- WMoS6 in P21: DFT (PBEsol) unit cell volume 391.2 Å³, number of formula units Z 2, volume per atom 24.45 Å³
- NbTaC2 in R-3m: r2SCAN meta-GGA unit cell volume (hexagonal axes, 12 atoms) 134.2 Å³, volume per atom 11.18 Å³
- Mg11Rh2 in I-43m: r2SCAN meta-GGA volume of the conventional unit cell (52 atoms) 1005 Å³, volume per atom 19.33 Å³
- Pd₂Te in No. 194: DFT (PBEsol) volume of the unit cell (Z = 2) 113.6 Å³, volume per atom 18.93 Å³
- Ba₂BiSb₂ in No. 71: MACE-MPA-0 (machine-learned potential) unit cell volume 373.8 Å³, number of formula units Z 2, volume per atom 37.38 Å³
- AlCl₆Cr in No. 148: HSE12s cell volume (hexagonal axes) 493.2 Å³, number of formula units Z 3
- AuF₃ (gold(III) fluoride) in No. 182: PBEsol+D3(BJ) unit-cell volume (8 atoms) 113.3 Å³
- ScAg3GaBi3 in P4mm: r2SCAN+rVV10 conventional cell volume 1950 Å³, number of formula units Z 10